DFT results

Ni5OF8 (P-1) | r2SCAN+U | modulus of elasticity in shear: 44 GPa | Young's modulus: 117 GPa